Computed values

At the r2SCAN meta-GGA level, SrWN3 (P1) shows a heat capacity at 50 K and constant volume of 19.5 J/(mol K), a heat capacity at 100 K and constant volume of 44.5 J/(mol K), a heat capacity at 200 K and constant volume of 75.5 J/(mol K), a heat capacity at 298 K and constant volume of 92.5 J/(mol K), a heat capacity at 600 K and constant volume of 113.5 J/(mol K) and a heat capacity at 1000 K and constant volume of 120.0 J/(mol K).

According to r2SCAN+rVV10, ZnTe (P63mc) has a heat capacity at 50 K and constant volume of 20.6 J/(mol K), a heat capacity at 100 K and constant volume of 36.8 J/(mol K), a heat capacity at 200 K and constant volume of 46.0 J/(mol K), a heat capacity at 298 K and constant volume of 48.0 J/(mol K), a heat capacity at 600 K and constant volume of 49.4 J/(mol K) and a heat capacity at 1000 K and constant volume of 49.8 J/(mol K). When ZnTe (F-43m) is measured, the heat capacity is 11.876 cal/(mol K) (298 K).

According to r2SCAN meta-GGA, LaCu2F6 (C2/m) has a heat capacity at 50 K and constant volume of 56.7 J/(mol K), a heat capacity at 100 K and constant volume of 120.6 J/(mol K), a heat capacity at 200 K and constant volume of 181.8 J/(mol K), a heat capacity at 298 K and constant volume of 202.5 J/(mol K), a heat capacity at 600 K and constant volume of 218.7 J/(mol K) and a heat capacity at 1000 K and constant volume of 222.3 J/(mol K).

According to r2SCAN meta-GGA, CoGa2S4 (I-4) has a heat capacity at 50 K and constant volume of 35.7 J/(mol K), a heat capacity at 100 K and constant volume of 82.6 J/(mol K), a heat capacity at 200 K and constant volume of 135.8 J/(mol K), a heat capacity at 298 K and constant volume of 154.7 J/(mol K), a heat capacity at 600 K and constant volume of 169.4 J/(mol K) and a heat capacity at 1000 K and constant volume of 172.9 J/(mol K).